fluorite-type LuH2 (Fm-3m) was studied in DFT (PBEsol), where its unit cell volume (Z = 4) equals 122.3 Å³ and its volume per atom equals 10.19 Å³.
Within r2SCAN+rVV10, BiGeSe4 (P2/c) is found to have a unit cell volume of 684.5 Å³, a number of formula units Z of 4 and a volume per atom of 28.52 Å³.
Within DFT (PBEsol), GaIn4N5 (#87) is found to have a unit cell volume of 239.6 Å³ and a number of formula units Z of 2.
Within MACE-MPA-0 (machine-learned potential), FeIrMn4Ta2 (#6) (remark: not the ground state) is found to have a unit cell volume (8 atoms) of 109.7 Å³.
Ru2PAs (Pmc21) was studied in MACE-MPA-0 (machine-learned potential), where its unit cell volume equals 117.6 Å³ and its number of formula units Z equals 2.
BeHg2S4Sr (#121) was studied in r2SCAN meta-GGA, where its unit cell volume equals 353.0 Å³ and its number of formula units Z equals 2.
Within r2SCAN meta-GGA, Al2ReW2 (#65) is found to have a unit cell volume of 300.0 Å³ and a number of atoms in the cell of 20.
Within DFT (PBE), ordered MgTe0.5S0.5 (#115) is found to have a unit cell volume (4 atoms) of 113.5 Å³ and a volume per atom of 28.38 Å³.